At the PBEsol+DMFT level, MoZn2Ga [P4/mmm] shows an electronic specific-heat coefficient γ of 9.468 mJ/(mol K²). At the PBEsol+DMFT level, TaPt2Ni [F222] shows an electronic specific-heat coefficient γ of 3.448 mJ/(mol K²). According to PBEsol+DMFT, MgNi₂Si₂ [I4/mmm, no. 139] has an electronic specific-heat coefficient γ of 6.075 mJ/(mol K²). According to PBEsol+DMFT, CsCl-type RhIn [Pm3̄m, no. 221] (+0.5% uniaxial strain along [111]) has an electronic specific-heat coefficient γ of 4.494 mJ/(mol K²). According to PBEsol+DMFT, Ti₈CoPd₃ [P4/mmm, no. 123] (+1% biaxial strain in the (110) plane) has an electronic specific-heat coefficient γ of 28.45 mJ/(mol K²). According to PBEsol+DMFT, the (100) surface of CaFeIrP2 [I-4m2] (3.9 Å film) (remark: doubtful: the cells may differ in a second way, such as a distortion that only some of them made, so their differences needn't come from the stated change) has an electronic specific-heat coefficient γ of 69.75 mJ/(mol K²). At the PBEsol+DMFT level, Gd3TiO [P-4m2] (on the lattice of Gd3ZrO) shows an electronic specific-heat coefficient γ of 13.230 mJ/(mol K²). At the PBEsol+DMFT level, Heusler HfCo₂Ga (-3% uniaxial strain along [111], other dimensions held) shows an electronic specific-heat coefficient γ of 23.028 mJ/(mol K²). At the PBEsol+DMFT level, Heusler ZrNi₂Ga [Fm3̄m, no. 225] shows an electronic specific-heat coefficient γ of 10.120 mJ/(mol K²). In experiments on it, the Sommerfeld coefficient is 17.32 mJ/(mol K²) (Heusler). At the PBEsol+DMFT level, YRhNi₂ [C2/m, no. 12] shows an electronic specific-heat coefficient γ of 28.296 mJ/(mol K²). According to PBEsol+DMFT, ordered La₂Ni₂GeAs₀.₅P₀.₅ [Imm2, no. 44] has an electronic specific-heat coefficient γ of 8.376 mJ/(mol K²). According to PBEsol+DMFT, NbGeTe4 [Cmc21] has an electronic specific-heat coefficient γ of 8.718 mJ/(mol K²). At the PBEsol+DMFT level, NiAgCu₃ [R3m, no. 160] shows an electronic specific-heat coefficient γ of 9.725 mJ/(mol K²). According to PBEsol+DMFT, ZrFeRhGa [F4̄3m, no. 216] has an electronic specific-heat coefficient γ of 1.624 mJ/(mol K²). At the PBEsol+DMFT level, NiAl [Pmmn, no. 59] shows an electronic specific-heat coefficient γ of 3.220 mJ/(mol K²). According to PBEsol+DMFT, Pb₂VMo₂Se₁₀ [P3̄m1, no. 164] has an electronic specific-heat coefficient γ of 27.88 mJ/(mol K²). At the PBEsol+DMFT level, TaNb3Ni2 [Fmm2] (on the lattice of TaW3Ni2) shows an electronic specific-heat coefficient γ of 18.378 mJ/(mol K²). At the PBEsol+DMFT level, Pt₂Ni₈Ga [C2/m, no. 12] shows an electronic specific-heat coefficient γ of 98.83 mJ/(mol K²). According to PBEsol+DMFT, Fe₄AlGe₃ [Im3̄m, no. 229] has an electronic specific-heat coefficient γ of 8.872 mJ/(mol K²). At the PBEsol+DMFT level, Nb₃WAl₂B₂ [P3m1, no. 156] shows an electronic specific-heat coefficient γ of 6.912 mJ/(mol K²). At the PBEsol+DMFT level, Zr₆MnSn₂ [P6̄2m, no. 189] shows an electronic specific-heat coefficient γ of 29.205 mJ/(mol K²). According to PBEsol+DMFT, ordered CaPdAs₀.₅P₀.₅ [Cm, no. 8] has an electronic specific-heat coefficient γ of 3.363 mJ/(mol K²). At the PBEsol+DMFT level, K2ScRuO6 [Fm-3m] shows an electronic specific-heat coefficient γ of 12.58 mJ/(mol K²). At the PBEsol+DMFT level, CdRh₄Zn₂Ge [P4/mmm, no. 123] shows an electronic specific-heat coefficient γ of 7.216 mJ/(mol K²). At the PBEsol+DMFT level, RuNi₂Ga [P4/mmm, no. 123] (on the lattice of FeNi2Ga) shows an electronic specific-heat coefficient γ of 20.056 mJ/(mol K²). At the PBEsol+DMFT level, ordered FePt₂Se₀.₅S₁.₅ [Cm, no. 8] shows an electronic specific-heat coefficient γ of 9.240 mJ/(mol K²). At the PBEsol+DMFT level, Co₂C [Pnnm, no. 58] shows an electronic specific-heat coefficient γ of 9.255 mJ/(mol K²). According to PBEsol+DMFT, VNbCN [C2/m] has an electronic specific-heat coefficient γ of 4.500 mJ/(mol K²). At the PBEsol+DMFT level, Nb₃TiCN₂ [Imm2, no. 44] shows an electronic specific-heat coefficient γ of 9.296 mJ/(mol K²). According to PBEsol+DMFT, MgRuNi₂C [P4/mmm, no. 123] has an electronic specific-heat coefficient γ of 2.690 mJ/(mol K²). According to PBEsol+DMFT, RbNiSe₂ [I4̄m2, no. 119] has an electronic specific-heat coefficient γ of 8.196 mJ/(mol K²). At the PBEsol+DMFT level, Zr4TiC5 [I4/mmm] shows an electronic specific-heat coefficient γ of 3.74 mJ/(mol K²).